Simulation summary

| compound | space group | theory | result |
|---|---|---|---|
| TeCrO₆ | No. 6 | PBE+D3(BJ) | volume of the conventional unit cell (8 atoms) 114.8 Å³ |
| Na₆MnO₄ | No. 186 | r2SCAN+U | volume of the conventional unit cell 296.3 Å³; number of atoms in the cell 22 |